Simulation summary

1. Zn4O3S [I-42m]: optB88-vdW mean electron mass 0.15 electron masses
2. MnInF3 [Pm-3m]: r2SCAN+U mean electron mass 0.46 electron masses
3. SiHBr3 [P63]: MVS mean electron mass 1.04 electron masses
4. TlCuS [P4/nmm]: r2SCAN+rVV10 (remark: doubtful: the gap is so narrow that the bands may be inverted) mean electron mass 0.32 electron masses